Calculated properties

Crystal; Symmetry; Method; Result
Ba₂BiO₄; No. 1; r2SCAN meta-GGA; "spontaneous electric polarisation (P_s) 1.9 μC/cm²; upper limit of the energy barrier to polarisation reversal 2.0 meV atom⁻¹; upper limit on the depth of the polar energy well -0.4 meV atom⁻¹; upper bound on the ideal switching field 33.9 MV/cm; total-energy difference E(nonpolar reference) − E(polar) -0.4 meV atom⁻¹"
Zn₂In₂O₅; No. 194; r2SCAN meta-GGA; spontaneous electric polarisation (P_s) 0.0 μC/cm²